At the r2SCANh level, O5Sn2Zn [Cmcm] shows a total magnetic moment of 0.00 μB per formula unit.

According to vdW-DF-cx, L21 Co2CrSi has a total spin moment of 4.00 μB/formula unit.

At the r2SCAN level, Be2N2Zn [R-3m] shows a magnetic moment of 0.00 μB/formula unit.

At the r2SCAN level, ErPrS3 [P21/m] (remark: 4f moments left out) shows a net magnetic moment of 0.00 μB per formula unit.

According to r2SCAN, O5Sb2Ti [C2/c] has a magnetic moment per formula unit of 0.00 μB.

According to PBEsol, Ti5Co4Al [P4/mmm] (remark: doubtful) has a magnetic moment per formula unit of 2.14 μB.

According to r2SCAN, Ge2MgNd2 [P4/mbm] (remark: 4f moments left out) has a net magnetisation per formula unit of 0.00 μ_B.

According to r2SCAN, Ca9CdO10 [C2/m] has a total spin moment of 0.00 μB/formula unit.